Computed values

formula; symmetry; functional; volume of the conventional unit cell (Z = 1) [Å³]
BaCd2Sb2; P-3m1; r2SCAN+rVV10; 160.6